Formula & Space group & Functional & Result \\
\hline
K3PdF6 & P21/c, monoclinic & DFT (r2SCAN) & site moments (Pd) 0.61 μB \\
RbMnNpO6 & P312, trigonal & r2SCAN+U & site moments (Mn) 2.57 μB; site moments (Np) 0.11 μB \\
MnSn2S4 & Imma, orthorhombic & DFT (r2SCAN) & site moments (Mn) 4.11 μB \\
NaPaNpSe4 & Imma, orthorhombic & r2SCAN+rVV10 & site moments (Pa) 1.01 μB; site moments (Np) 3.71 μB \\